Calculations on AgBr (P4/nmm) with r²SCAN+rVV10 yield a total magnetic moment of 0.00 μB per formula unit.

With r²SCAN, we obtain for V4Ni12Cu3Zn (P4mm) a total magnetic moment of 0.00 μB per formula unit.

Calculations on MnTeO4 (I41md) with PBE+U yield a total magnetic moment of 4.58 μB per formula unit.

With HSE06+D3, we obtain for VSe2 (P-6m2) (remark: other calculations of this phase find no net moment) a total magnetic moment of 1.00 μB per formula unit.

Calculations on LaOsO3 (Pnma) with r²SCAN (remark: the magnetic order is undecided) yield a total magnetic moment of 0.98 μB per formula unit.

With HSE, we obtain for ZrRu6AlC2 (Fm-3m) a total magnetic moment of 0.00 μB per formula unit.

Calculations on ThPdIn (P-62m) with r²SCAN yield a total magnetic moment of 0.00 μB per formula unit.

Calculations on MnGeN2 (P63/mmc) with GGA-PBEsol (remark: another spin order may be lower) yield a total magnetic moment of 2.32 μB per formula unit.

With r²SCAN, we obtain for LiBa2CaH7 (P1) a total magnetic moment of 0.00 μB per formula unit.

Calculations on Na3Mn4Te6 (C2/m) with r²SCAN yield a total magnetic moment of 0.00 μB per formula unit.

With GGA-PBEsol, we obtain for FeIr2Rh (I4/mmm) a total magnetic moment of 2.82 μB per formula unit.

With PBEsol+SOC, we obtain for C12H36Cl12O6S6Tc3 (P-1) (remark: another spin order may be lower) a total magnetic moment of 8.98 μB per formula unit.

Calculations on LiHfS2 (R3m) with r²SCAN yield a total magnetic moment of 0.00 μB per formula unit.

Calculations on ZnBe2O3 (I-4m2) with HSE yield a total magnetic moment of 0.00 μB per formula unit.

Calculations on Li11Mg2N5 (P63/mmc) with r²SCAN yield a total magnetic moment of 0.00 μB per formula unit.

Calculations on Li4Mg2ON2 (P3m1) with r²SCAN+rVV10 yield a total magnetic moment of 0.00 μB per formula unit.

With r²SCAN+rVV10, we obtain for InAsTe3 (P21/m) a total magnetic moment of 0.00 μB per formula unit.

With r²SCAN+rVV10, we obtain for Re3Se7Br7 (P31c) a total magnetic moment of 0.00 μB per formula unit.

Calculations on NiO (P3m1) with r²SCAN (remark: another spin order may be lower) yield a total magnetic moment of 2.0 μB per formula unit.

Calculations on Ni14IrGe (Amm2) with r²SCAN yield a total magnetic moment of 9.79 μB per formula unit.

With r²SCAN+rVV10, we obtain for CsAg5Te3 (P42/mnm) a total magnetic moment of 0.00 μB per formula unit.

Calculations on Ca3(AsO4)2 (P21/c) with r²SCAN yield a total magnetic moment of 0.00 μB per formula unit.

Calculations on MnFePtNi (Pmmm) with rSCAN (remark: another spin order may be lower) yield a total magnetic moment of 8.08 μB per formula unit.

Calculations on K2Pb2Te3 (I213) with r²SCAN+rVV10 yield a total magnetic moment of 0.00 μB per formula unit.

With GGA-PBEsol, we obtain for RuCoNi3Al5 (Amm2) (remark: another spin order may be lower) a total magnetic moment of 0.67 μB per formula unit.

With LAK, we obtain for PbMoF6 (I4/m) (remark: another spin order may be lower) a total magnetic moment of 2.0 μB per formula unit.

With v2-sregTM, we obtain for MoCo7 (P-6m2) (remark: another spin order may be lower) a total magnetic moment of 7.29 μB per formula unit.

With r²SCANh, we obtain for spinel Zr3N4 a total magnetic moment of 0.00 μB per formula unit.

Calculations on Cs4RbBr5 (R-3m) with HSEsol yield a total magnetic moment of 0.00 μB per formula unit.

Calculations on Zr4GeSi (P4/mcc) with r²SCAN yield a total magnetic moment of 0.00 μB per formula unit.

With r²SCAN+rVV10, we obtain for InCrO3 (R3c) a total magnetic moment of 0.00 μB per formula unit.

With HSE, we obtain for La2TiTe (R-3m) (remark: not the ground state) a total magnetic moment of 3.75 μB per formula unit.